Computed values

| Compound | Symmetry | Case | Functional | Work function [eV] |
|---|---|---|---|---|
| Cs2Pt2NiSe4 | Fmmm | (110) surface plane, 11.3 Å thick layer | GGA-PBEsol | 3.97 |
| TiCrC2 | P63/mmc | (0001) surface, ending in C over Cr | r²SCAN | 6.35 |
| CuPdS2 | Pmna | (111) surface plane | r²SCAN | 5.45 |
| NiAs-type IrSb | - | (10-10) surface plane, Sb-terminated, with 2 Ir beneath | r²SCAN | 4.82 |
| TiNbO4 | Cm | (001) surface plane, TiO-terminated, with 2 O beneath | r²SCAN | 5.36 |
| TiSe | Pnma | (100) surface plane, Se-terminated, with 2 Ti beneath | r²SCAN | 4.76 |
| Sc6Ni2In | Immm | (111) surface plane, NM calculation | r²SCAN | 3.63 |
| FePd2Au | P4/mmm | (110) surface plane, 7.8 Å thick layer | HSE12s | 4.75 |
| CuRuO4 | Cmmm | (311) surface | r²SCAN | 6.32 |
| Ti5Si2C3 | R-3m | (01-12) surface | r²SCAN | 4.06 |
| Sc4HfAg3 | P4/mmm | (101) surface plane, terminated by half a plane of Ag, with Sc and Ag beneath | r²SCAN | 3.64 |
| TbNi2Si2 | I4/mmm | (112) surface plane, NM calculation | r²SCAN | 4.30 |
| Hf4GaP | P4/mcc | (211) surface plane | r2SCAN+rVV10 | 4.18 |
| CaIrSi3 | I4mm | (001) surface plane, terminated by half a plane of Ca, with Ir beneath | r²SCAN | 2.55 |
| La3NiIr2Zn3 | P-62m | (11-20) surface, ending in Zn over 2 La | r²SCAN | 2.46 |
| Rh7Ir2 | P-3m1 | (01-13) surface | r2SCAN+rVV10 | 5.34 |
| ScRhGa3 | Pnma | (001) surface plane | r²SCAN | 3.71 |
| ZrRh4Ir | Cmmm | (151) surface plane | r²SCAN | 4.48 |
| Rh2CoGa | Fm-3m | (331) surface | r²SCAN | 4.68 |
| Ta3Ag2 | - | (110)-cut slab, ~7 Å thick | GGA-PBEsol | 4.64 |
| Heusler Ru2FeSn | - | (110) surface plane | r²SCAN | 4.47 |
| AuCuSn2 | R-3 | (11-20) surface plane, 3.7 Å thick layer | r²SCAN | 4.48 |
| C14 Laves phase TiFe2 | P63/mmc | (10-11) surface, ending in TiFe over Fe | r²SCAN | 3.96 |
| NaCdBi | Pnma | (100) surface plane | r2SCAN+rVV10 | 2.88 |
| Y5Ga3 | P4/ncc | (101) surface plane, Y-terminated, with half a plane of Ga, Y and 2 Ga beneath | r²SCAN | 3.37 |
| ZrMn4Al | F-43m | (110) surface plane, terminated by half a plane of Mn, with ZrMn2Al beneath | r²SCAN | 3.87 |
| Sc4PdAgZn2 | R-3m | (10-11) surface plane, Ag-terminated, with Sc beneath | r²SCAN | 3.60 |
| Sc3Ru4Sn | Im-3m | (211) surface | r²SCAN | 4.03 |
| Mg2NiIr5B2 | P4/mbm | (310) surface plane, B-terminated, with half a plane of Ir and 2 Ir beneath | r²SCAN | 4.90 |
| Y3Si | - | (010)-cut slab, about 14 Å thick, with scandium in place of the outermost yttrium | BEEF-vdW | 3.21 |
| NiAlSi | Cmce | (210) surface, no spin | r²SCAN | 4.88 |
| Zr3MnAl3Si2 | P-62m | (10-10) surface plane, 5.7 Å thick layer | GGA-PBEsol | 3.66 |